Within BEEF-vdW against the same mixture, LiCoSi₄ [#140] (compare: mixture) is found to have a BEEF-vdW energy relative to the mixture of competing phases of 94 meV/atom.